Computed values

formula & space group & functional & absorption cross section per particle volume (C$_{abs}$/V) for a small sphere immersed in water, 400 to 700 nm [μm²/μm³] & absorption cross section per particle volume (C$_{abs}$/V) for a small sphere immersed in water, 700 to 1350 nm [μm²/μm³] \\
\hline
La$_3$Ga$_4$Si$_6$ & P-3m1 & DFT (r2SCAN) & 12 & 5.6 \\
La$_4$Rh$_7$Bi$_6$ & Im-3m & DFT (r2SCAN) & 16 & 6.1 \\
Ca$_2$PtAl & R3m & r²SCAN+rVV10 & 46 & 9.0 \\
Sc$_5$Ni$_4$Ag & P4/mmm & DFT (r2SCAN) & 21 & 9.5 \\
TiZnSn & Amm2 & DFT (r2SCAN) & 12 & 5.2 \\
Sr$_2$PtAg & P4/mmm & DFT (r2SCAN) & 26 & 10 \\
Sc$_2$TiNiCu$_2$Al$_3$ & Amm2 & DFT (r2SCAN) & 16 & 4.0 \\
Mg$_{14}$ZrBi & P-6m2 & DFT (r2SCAN) & 10 & 2.8 \\
Y4Rh3Pd & P4/mmm & DFT (r2SCAN) & 24 & 6.1 \\
PtIr$_2$Te$_6$ & C2/m & r²SCAN+rVV10 & 11 & 4.6 \\
ZrRhPtIn & F-43m & DFT (r2SCAN) & 12 & 9.6 \\
SrLa$_2$Te$_3$ & P-3m1 & r²SCAN+rVV10 & 12 & 21 \\